Computed values

Crystal & Space group & Functional & Remark & Fermi-level limit for hole doping measured upward from the top of the valence band [eV] & n-type pinning energy below the conduction band minimum [eV] \\
\hline
Sr$_3$As$_4$ & Fdd2, No. 43 & r²SCAN+rVV10 with HSE06 band edges & - & -0.40 & -0.55 \\
TaOI$_2$ & C2/m, No. 12 & r²SCAN+rVV10 with HSE06 band edges & only lower bounds & 0.16 & -0.89 \\
CaSr$_2$BN$_3$ & P4/mmm, No. 123 & r²SCAN with HSE06 band edges & - & 0.65 & -0.26 \\
double perovskite YBa$_2$SbO$_6$ & - & r²SCAN with HSE06 band edges & - & 0.71 & 1.63 \\